Compound, Symmetry, Method, Computed band gap [eV]
triclinic PbMg₇Al₈O₈N₈, #1, HSE06, 4.0